Simulation summary

(011̄2) rhombohedral ordered Ga₀.₅Al₀.₅F₃ surface (#148), top layer F, then 2 F by DFT (r2SCAN) -> outer atoms move out from slab middle (F) 0.01 Å